| Formula | Symmetry | Method | Result |
|---|---|---|---|
| EuBrCl | Pnma | r2SCAN+rVV10 | shear elastic modulus 20.5 GPa; elastic modulus (E) 53.0 GPa; Poisson ratio (ν) 0.30; density 5.65 g/cm3; inverse volume compressibility 43.1 GPa; elastic anisotropy (universal index) 0.34 |
| InY3Te2 | Immm | r2SCAN+rVV10 | shear elastic modulus 33.9 GPa; elastic modulus (E) 85.7 GPa; Poisson ratio (ν) 0.26; density 6.02 g/cm3; inverse volume compressibility 60.5 GPa; elastic anisotropy (universal index) 2.1 |
| Sc2YCaS4 | P2/m | r2SCAN | shear elastic modulus 57.2 GPa; elastic modulus (E) 142 GPa; Poisson ratio (ν) 0.24; density 3.67 g/cm3; inverse volume compressibility 91.9 GPa; elastic anisotropy (universal index) 0.95 |
| TiErP | P4/nmm | r2SCAN | shear elastic modulus 72.9 GPa; elastic modulus (E) 181 GPa |
| In3AuPt2Y3 | P-62m | r2SCAN | shear elastic modulus 44.9 GPa; elastic modulus (E) 118 GPa; Poisson ratio (ν) 0.31; density 10.1 g/cm3; inverse volume compressibility 104 GPa; elastic anisotropy (universal index) 0.90 |
| orthorhombic MnNdO3 | - | r2SCAN+U | shear elastic modulus 68.9 GPa; elastic modulus (E) 179 GPa; Poisson ratio (ν) 0.30; density 6.80 g/cm3; inverse volume compressibility 141 GPa; elastic anisotropy (universal index) 0.93 |
| Mg6Au5 | Immm | r2SCAN | shear elastic modulus 31.1 GPa; elastic modulus (E) 82.4 GPa; Poisson ratio (ν) 0.33; density 9.16 g/cm3; inverse volume compressibility 78.6 GPa; elastic anisotropy (universal index) 0.80 |
| NbPd6Ag | P4/mmm | r2SCAN | shear elastic modulus 62.7 GPa; elastic modulus (E) 168 GPa; Poisson ratio (ν) 0.34; density 11.3 g/cm3; inverse volume compressibility 178 GPa; elastic anisotropy (universal index) 1.3 |